{"compound": "Er3GaNiS7", "space_group": "P63", "system": "for T = 600 K", "method": "DFT (r2SCAN)", "phonon frequency at 50% of cumulative κ_lat (grain size 100 nm) [1/cm]": 39, "phonon frequency at 90% of cumulative κ_lat (grain size 100 nm) [1/cm]": 106}
{"compound": "Ga5PAs3Sb", "space_group": "Imm2", "method": "PET-MAD-S 1.6+D3(BJ) (machine-learned potential)", "bulk modulus K [GPa]": 65}
{"compound": "Al3Cu2Sr4", "space_group": "C2/m", "method": "DFT (r2SCAN)", "interband part of Im ε(ω) at a photon energy of 0.5 eV": 68, "interband part of Im ε(ω) at a photon energy of 0.75 eV": 37, "interband part of Im ε(ω) at a photon energy of 1 eV": 26, "interband part of Im ε(ω) at a photon energy of 1.25 eV": 25, "interband part of Im ε(ω) at a photon energy of 1.5 eV": 18, "interband part of Im ε(ω) at a photon energy of 2 eV": 11}
{"compound": "Bi2CaO4", "space_group": "Fd-3m", "method": "MACE-MPA-0+D3(BJ) (machine-learned potential)", "G_VRH [GPa]": 28.75, "VRH-averaged elastic modulus E [GPa]": 79.09, "elastic tensor component C11 [GPa]": 135.1, "elastic tensor component C12 [GPa]": 91.34, "elastic tensor component C44 [GPa]": 34.52, "Hill-averaged Poisson ratio": 0.376}